DFT results

| crystal | space group | case | theory | result |
|---|---|---|---|---|
| orthorhombic Al5Sb3Te3 | Pmm2, No. 25 | at 300 K | r2SCAN+rVV10 | phonon thermal conductivity along the a axis 13 W/m·K; κL along b 5.2 W/m·K; lattice thermal conductivity κl in the c direction 6.7 W/m·K |
| orthorhombic GeB4O7 | Pmn2_1, No. 31 | at 600 K | r2SCAN | lattice thermal conductivity 7.3 W/m·K; lattice contribution to thermal conductivity in the isotopically pure limit 7.4 W/m·K; κL at 100 nm grain size 5.4 W/m·K; lattice heat diffusivity 1.8 mm²/s; CV 4.01 MJ/(m³ K); specific-heat-weighted anharmonic phonon linewidth in percent of frequency 1.9 |
| orthorhombic CaCTeO5 | Pbca, No. 61 | at 300 K | r2SCAN | phonon thermal conductivity along the a axis 1.7 W/m·K; κL along b 2.0 W/m·K; lattice thermal conductivity κl in the c direction 1.5 W/m·K |
| tetragonal SrGe2P2 | P4_2mc, No. 105 | at 300 K | r2SCAN | phonon thermal conductivity along the a axis 1.6 W/m·K; κL along b 1.6 W/m·K; lattice thermal conductivity κl in the c direction 1.5 W/m·K |
| BaLa2IrO6(O2) | P2/m | at 300 K | r2SCAN | lattice thermal conductivity 3.1 W/m·K; lattice contribution to thermal conductivity in the isotopically pure limit 3.1 W/m·K; κL at 100 nm grain size 2.4 W/m·K; lattice heat diffusivity 1.3 mm²/s; CV 2.45 MJ/(m³ K); specific-heat-weighted anharmonic phonon linewidth in percent of frequency 2.4 |
| wolframite indium orthoniobate | - | at 600 K | r2SCAN | lattice thermal conductivity 4.9 W/m·K; lattice contribution to thermal conductivity in the isotopically pure limit 4.9 W/m·K; κL at 100 nm grain size 3.8 W/m·K; lattice heat diffusivity 1.5 mm²/s; CV 3.16 MJ/(m³ K); specific-heat-weighted anharmonic phonon linewidth in percent of frequency 4.0 |
| monoclinic La3YSc4O12 (lanthanum yttrium scandium oxide) | Pm, No. 6 | at 300 K | r2SCAN | lattice thermal conductivity 3.9 W/m·K; lattice contribution to thermal conductivity in the isotopically pure limit 3.9 W/m·K; κL at 100 nm grain size 2.5 W/m·K; lattice heat diffusivity 1.5 mm²/s; CV 2.56 MJ/(m³ K); specific-heat-weighted anharmonic phonon linewidth in percent of frequency 2.9 |
| tetragonal BaSeS2 | P-42_1m, No. 113 | at 300 K | r2SCAN+rVV10 | phonon thermal conductivity along the a axis 2.2 W/m·K; κL along b 2.2 W/m·K; lattice thermal conductivity κl in the c direction 2.1 W/m·K |
| YBiMg2O6 | R3 | at 300 K | r2SCAN | lattice thermal conductivity 7.7 W/m·K; lattice contribution to thermal conductivity in the isotopically pure limit 7.7 W/m·K; κL at 100 nm grain size 4.5 W/m·K; lattice heat diffusivity 2.9 mm²/s; CV 2.65 MJ/(m³ K); specific-heat-weighted anharmonic phonon linewidth in percent of frequency 1.5 |
| rhombohedral zinc hexathiohypodiphosphate (Zn2P2S6) | R-3, No. 148 | at 300 K | r2SCAN+rVV10 | lattice thermal conductivity 1.5 W/m·K; lattice contribution to thermal conductivity in the isotopically pure limit 1.5 W/m·K; κL at 100 nm grain size 1.1 W/m·K; lattice heat diffusivity 0.80 mm²/s; CV 1.81 MJ/(m³ K); specific-heat-weighted anharmonic phonon linewidth in percent of frequency 6.8 |
| orthorhombic La3SiN4F | Pnma, No. 62 | at 300 K | r2SCAN | lattice thermal conductivity 2.4 W/m·K; lattice contribution to thermal conductivity in the isotopically pure limit 2.5 W/m·K; κL at 100 nm grain size 1.9 W/m·K; lattice heat diffusivity 1.1 mm²/s; CV 2.22 MJ/(m³ K); specific-heat-weighted anharmonic phonon linewidth in percent of frequency 2.7 |
| monoclinic Sr2Ni(BO3)2 | C2/m, No. 12 | at 600 K | r2SCAN+U | phonon thermal conductivity along the a axis 2.2 W/m·K; κL along b 2.3 W/m·K; lattice thermal conductivity κl in the c direction 1.9 W/m·K |
| monoclinic Na2PdP2O7 | C2/c, No. 15 | at 600 K | r2SCAN | phonon thermal conductivity along the a axis 1.2 W/m·K; κL along b 1.0 W/m·K; lattice thermal conductivity κl in the c direction 1.3 W/m·K |
| orthorhombic AgNiAuO4 (silver nickel gold oxide) | Imma, No. 74 | at 300 K | r2SCAN+U | lattice thermal conductivity 2.3 W/m·K; lattice contribution to thermal conductivity in the isotopically pure limit 2.3 W/m·K; κL at 100 nm grain size 1.8 W/m·K; lattice heat diffusivity 0.85 mm²/s; CV 2.73 MJ/(m³ K); specific-heat-weighted anharmonic phonon linewidth in percent of frequency 6.3 |
| tetragonal Ba3Sc2H2O5 | I4/mmm, No. 139 | at 300 K | r2SCAN | phonon thermal conductivity along the a axis 8.0 W/m·K; κL along b 8.0 W/m·K; lattice thermal conductivity κl in the c direction 3.0 W/m·K |
| Ba2CaWN4 | Fddd | at 300 K | r2SCAN | lattice thermal conductivity 0.83 W/m·K; lattice contribution to thermal conductivity in the isotopically pure limit 0.83 W/m·K; κL at 100 nm grain size 0.78 W/m·K; lattice heat diffusivity 0.45 mm²/s; CV 1.85 MJ/(m³ K) |